Calculated properties

Within DFT (PBEsol), In4PSb3 [Cm, no. 8] is found to have a unit cell volume of 514.0 Å³, a number of formula units Z of 2 and a volume per atom of 32.13 Å³.
Ti3Ru2In3 [P-62m, no. 189] was studied in PET-MAD-S 1.6 (machine-learned potential), where its unit cell volume (8 atoms) equals 140.7 Å³.
Within DFT (r2SCAN), Mn2RhAuN [P4/mmm, no. 123] is found to have a unit cell volume (Z = 1) of 65.30 Å³.
AgBiAsI [R3m, no. 160] was studied in DFT (r2SCAN), where its unit cell volume (hexagonal axes, 12 atoms) equals 347.6 Å³ and its volume per atom equals 28.97 Å³.
MgZn3O4 [Amm2] was studied in DFT (PBEsol), where its unit cell volume equals 197.7 Å³ and its number of formula units Z equals 2.
Within HSE06+D3(BJ), Bi4O2S2TeSe [Cm, no. 8] is found to have a unit cell volume (Z = 2) of 469.8 Å³ and a volume per atom of 23.49 Å³.
Within DFT (PBEsol), Hg3Be5S7Se [P3m1, no. 156] is found to have a unit cell volume (16 atoms) of 291.9 Å³ and a volume per atom of 18.24 Å³.
HoPdAs [Pnma, no. 62] was studied in DFT (r2SCAN), where its unit cell volume equals 226.9 Å³ and its number of formula units Z equals 4.
technetium mononitride [P6_3/mmc, no. 194] was studied in PET-MAD-S 1.6 (machine-learned potential), where its unit cell volume (4 atoms) equals 38.53 Å³.
Within rSCAN, Sr2CaBN3 [P4/mmm, no. 123] is found to have a unit cell volume of 115.8 Å³, a number of formula units Z of 1 and a volume per atom of 16.54 Å³.
hexagonal zinc telluride [P6_3mc, no. 186] was studied in revPBE+D3, where its unit cell volume (Z = 2) equals 112.5 Å³.
3C-metallic silver was studied in DFT (PBE), where its unit cell volume (4 atoms) equals 71.19 Å³ and its volume per atom equals 17.80 Å³.
Cu3AuAg [C2/c, no. 15] was studied in PET-OMat-S (machine-learned potential), where its unit cell volume equals 286.6 Å³ and its number of atoms in the cell equals 20.
Ti6AlCdP [P-62c] was studied in PET-OMat-S (machine-learned potential), where its unit cell volume equals 306.0 Å³ and its number of formula units Z equals 2.
Within r2SCANh, Cs8PbSn7I8O48 [P312, no. 149] is found to have a unit cell volume of 1324 Å³ and a number of atoms in the cell of 72.
Within DFT (r2SCAN), TiV3N4 [Pm-3m, no. 221] is found to have a unit cell volume (Z = 1) of 73.04 Å³.